AgAsBr4 (space group C2/c, no. 15)
functional: DFT-HSE06
calculated direct band gap: 2.86 eV
calculated SOC-corrected band gap: 2.67 eV